Calculated properties

MnFe<sub>3</sub>PtNi<sub>3</sub> intermetallic (space group Imm2)
functional: MACE-MPA-0 (machine-learned potential)
unit-cell volume (16 atoms): 195.8 Å³
volume per atom: 12.24 Å³

chalcopyrite LiGaTe<sub>2</sub>
functional: DFT-LDA
unit cell volume (Z = 4): 451.9 Å³

α-SrCr<sub>2</sub>O<sub>4</sub>
functional: r2SCAN meta-GGA
cell volume (28 atoms): 349.4 Å³

omega-Ta
functional: DFT (PBE)
conventional cell volume (3 atoms): 56.00 Å³

Pt
functional: DFT-LDA
unit cell volume (4 atoms): 58.94 Å³

B2 TiRu (space group Pm-3m)
functional: DFT-LDA
unit cell volume: 27.63 Å³
number of atoms in the cell: 2

I (space group I4/mmm)
functional: HSE06+D3(BJ)
volume of the unit cell (2 atoms): 69.39 Å³

CaGa2O4 (space group Fd-3m)
functional: DFT (PBEsol)
unit cell volume (56 atoms): 659.5 Å³

beryllium mercury telluride (Be<sub>3</sub>HgTe<sub>4</sub>) (space group P-43m)
functional: r2SCAN meta-GGA
unit cell volume: 204.8 Å³
number of atoms in the cell: 8
volume per atom: 25.60 Å³

tungsten platinum nitride (W<sub>3</sub>Pt<sub>2</sub>N) (space group P4<sub>1</sub>32)
functional: r2SCAN meta-GGA
cell volume V (24 atoms): 323.3 Å³
volume per atom: 13.47 Å³

Al3GaAs2Sb2 (space group P3m1)
functional: r2SCAN meta-GGA
conventional cell volume: 416.6 Å³
number of formula units Z: 2

MgInGaTe2Se2 (space group P1)
functional: r²SCAN+rVV10
unit cell volume (7 atoms): 208.8 Å³

BaThSb2 (space group R-3m)
functional: MACE-MPA-0 (machine-learned potential)
unit cell volume (hexagonal axes): 456.6 Å³
number of atoms in the cell: 12

nickel boride (Ni<sub>2</sub>B) (space group I4/mcm)
functional: BEEF-vdW
volume of the conventional unit cell: 106.4 Å³
number of atoms in the cell: 12
volume per atom: 8.869 Å³

cobalt nickel germanide (CoNi<sub>3</sub>Ge<sub>2</sub>) (space group P3m1)
functional: PET-OMat-S (machine-learned potential)
unit cell volume: 141.4 Å³
number of atoms in the cell: 12

Ti<sub>2</sub>GeSSe<sub>5</sub> (space group P3m1)
functional: rVV10
volume of the conventional unit cell (Z = 1): 200.5 Å³

CsI<sub>2</sub>Cl (space group R-3m)
functional: r2SCAN meta-GGA
unit-cell volume (hexagonal axes, Z = 3): 540.5 Å³

aluminum gallium nitride (AlGa<sub>2</sub>N<sub>3</sub>) (space group Imm2)
functional: r2SCAN meta-GGA
unit cell volume: 132.9 Å³
number of atoms in the cell: 12
volume per atom: 11.08 Å³

Na2HgSnS2Te2 (space group Fmm2)
functional: PET-MAD-S 1.6 (machine-learned potential)
unit cell volume (Z = 4): 1037 Å³
volume per atom: 32.40 Å³

C<sub>14</sub>H<sub>10</sub>ClN<sub>3</sub>O<sub>3</sub>S (space group P-1)
functional: r²SCAN+rVV10
volume of the conventional unit cell (64 atoms): 694.4 Å³
volume per atom: 10.85 Å³

Ag2(BF4)F2 (space group Pmc21)
functional: r2SCAN meta-GGA
unit cell volume: 266.2 Å³
number of formula units Z: 2

ordered Sc<sub>2</sub>AgIn<sub>0.5</sub>Al<sub>0.5</sub> (space group R-3m)
functional: r2SCAN meta-GGA
unit cell volume (hexagonal axes, 24 atoms): 496.0 Å³

BaSrPb2O6 (space group Imm2)
functional: revPBE
unit cell volume: 328.3 Å³
number of atoms in the cell: 20

WMoS4 (space group Cm)
functional: PBE+D3(BJ)
unit cell volume: 207.3 Å³
number of atoms in the cell: 12
volume per atom: 17.27 Å³

ordered Ba<sub>3</sub>Hf<sub>0.5</sub>Zr<sub>1.5</sub>O<sub>7</sub> (space group Amm2)
functional: MACE-MPA-0+D3(BJ) (machine-learned potential)
unit cell volume (48 atoms): 781.5 Å³
volume per atom: 16.28 Å³

barium copper arsenide (BaCuAs) (space group P2<sub>1</sub>3)
functional: HSE06 hybrid DFT
volume of the unit cell: 307.6 Å³
number of formula units Z: 4

BaPbO3 (space group R-3)
functional: HSE06 hybrid DFT
unit cell volume (hexagonal axes): 519.1 Å³
number of atoms in the cell: 30
volume per atom: 17.30 Å³

tungsten vanadium silicide (WVSi<sub>2</sub>) (space group Pmm2)
functional: DFT (PBE)
volume of the unit cell (4 atoms): 56.53 Å³
volume per atom: 14.13 Å³

Ti<sub>3</sub>NbRu<sub>3</sub>Co intermetallic (space group Amm2)
functional: MACE-MPA-0 (machine-learned potential)
conventional cell volume: 234.2 Å³
number of formula units Z: 2

Ba<sub>7</sub>Sr<sub>16</sub>CaFe<sub>16</sub>N<sub>32</sub> (space group P1)
functional: r2SCAN meta-GGA
cell volume V: 1344 Å³
number of formula units Z: 1

Lu<sub>3</sub>O<sub>4</sub>Br (space group P4/mmm)
functional: rMS-RPBEl
volume of the conventional unit cell (8 atoms): 136.7 Å³

chalcopyrite AgInSe2 (space group I-42d)
functional: M06-SX
cell volume V (Z = 4): 447.2 Å³